DFT results

| formula | space group | case | method | result |
|---|---|---|---|---|
| LaB3O6 | C2/c | at 600 K | DFT (r2SCAN) | phonon thermal conductivity 3.3 W m⁻¹ K⁻¹; lattice contribution to thermal conductivity in the isotopically pure limit 3.4 W m⁻¹ K⁻¹; phonon thermal conductivity for a grain size of 100 nm 3.1 W m⁻¹ K⁻¹; phonon thermal diffusivity 1.0 mm²/s; ρc_v 3.20 MJ/(m³ K); heat-capacity-weighted anharmonic phonon linewidth as a percentage of frequency 3.8 |
| Sr₃InCrO₆ | R3̄c, rhombohedral | T/K = 600 | r²SCAN+U | phonon thermal conductivity 2.9 W m⁻¹ K⁻¹; lattice contribution to thermal conductivity in the isotopically pure limit 2.9 W m⁻¹ K⁻¹; phonon thermal conductivity for a grain size of 100 nm 2.4 W m⁻¹ K⁻¹; phonon thermal diffusivity 1.0 mm²/s; ρc_v 2.86 MJ/(m³ K); heat-capacity-weighted anharmonic phonon linewidth as a percentage of frequency 4.4 |
| Zn₂MnTeO₆ | C2/c, monoclinic | T/K = 300 | r²SCAN+U | κph ∥ a 7.3 W m⁻¹ K⁻¹; phonon thermal conductivity along b 9.4 W m⁻¹ K⁻¹; lattice thermal conductivity along the c axis 10 W m⁻¹ K⁻¹ |
| NbVO₄ | P2/c, monoclinic | T/K = 600 | r²SCAN+U | κph ∥ a 5.3 W m⁻¹ K⁻¹; phonon thermal conductivity along b 3.9 W m⁻¹ K⁻¹; lattice thermal conductivity along the c axis 6.7 W m⁻¹ K⁻¹ |
| ZnCo2O4 | Fd-3m | at 600 K | r²SCAN+U | phonon thermal conductivity 26 W m⁻¹ K⁻¹; lattice contribution to thermal conductivity in the isotopically pure limit 26 W m⁻¹ K⁻¹; phonon thermal conductivity for a grain size of 100 nm 14 W m⁻¹ K⁻¹; phonon thermal diffusivity 6.5 mm²/s; ρc_v 3.97 MJ/(m³ K); heat-capacity-weighted anharmonic phonon linewidth as a percentage of frequency 0.77 |
| cubic MgO₂ | - | T/K = 300 | DFT (r2SCAN) | phonon thermal conductivity 39 W m⁻¹ K⁻¹; lattice contribution to thermal conductivity in the isotopically pure limit 42 W m⁻¹ K⁻¹; phonon thermal conductivity for a grain size of 100 nm 25 W m⁻¹ K⁻¹; phonon thermal diffusivity 13 mm²/s; ρc_v 3.14 MJ/(m³ K); heat-capacity-weighted anharmonic phonon linewidth as a percentage of frequency 0.77 |
| In₂TeS₂ | I4₁md, tetragonal | T/K = 600 | r²SCAN+rVV10 | phonon thermal conductivity 0.81 W m⁻¹ K⁻¹; lattice contribution to thermal conductivity in the isotopically pure limit 0.81 W m⁻¹ K⁻¹; phonon thermal conductivity for a grain size of 100 nm 0.61 W m⁻¹ K⁻¹; phonon thermal diffusivity 0.62 mm²/s; ρc_v 1.31 MJ/(m³ K); heat-capacity-weighted anharmonic phonon linewidth as a percentage of frequency 4.9 |
| Nb₂NiRuSn₂ | I4̄2d, tetragonal | T/K = 300 | DFT (r2SCAN) | phonon thermal conductivity 13 W m⁻¹ K⁻¹; lattice contribution to thermal conductivity in the isotopically pure limit 13 W m⁻¹ K⁻¹; phonon thermal conductivity for a grain size of 100 nm 7.4 W m⁻¹ K⁻¹; phonon thermal diffusivity 6.3 mm²/s; ρc_v 2.07 MJ/(m³ K); heat-capacity-weighted anharmonic phonon linewidth as a percentage of frequency 0.58 |
| BaSi₄O₉ | P321, trigonal | T/K = 600 | DFT (r2SCAN) | phonon thermal conductivity 3.7 W m⁻¹ K⁻¹; lattice contribution to thermal conductivity in the isotopically pure limit 3.7 W m⁻¹ K⁻¹; phonon thermal conductivity for a grain size of 100 nm 3.2 W m⁻¹ K⁻¹; phonon thermal diffusivity 1.2 mm²/s; ρc_v 3.02 MJ/(m³ K); heat-capacity-weighted anharmonic phonon linewidth as a percentage of frequency 1.8 |
| Rb3GaO3 | C2/m | at 300 K | DFT (r2SCAN) | κph ∥ a 1.2 W m⁻¹ K⁻¹; phonon thermal conductivity along b 0.78 W m⁻¹ K⁻¹; lattice thermal conductivity along the c axis 0.98 W m⁻¹ K⁻¹ |
| RbCr3S3 | P63/m | at 600 K | DFT (r2SCAN) | phonon thermal conductivity 1.4 W m⁻¹ K⁻¹; lattice contribution to thermal conductivity in the isotopically pure limit 1.5 W m⁻¹ K⁻¹; phonon thermal conductivity for a grain size of 100 nm 1.3 W m⁻¹ K⁻¹; phonon thermal diffusivity 0.78 mm²/s; ρc_v 1.84 MJ/(m³ K); heat-capacity-weighted anharmonic phonon linewidth as a percentage of frequency 3.3 |
| Cu₂HgGeSe₃S | Cm, monoclinic | T/K = 300 | DFT (r2SCAN) | κph ∥ a 1.7 W m⁻¹ K⁻¹; phonon thermal conductivity along b 1.7 W m⁻¹ K⁻¹; lattice thermal conductivity along the c axis 1.5 W m⁻¹ K⁻¹ |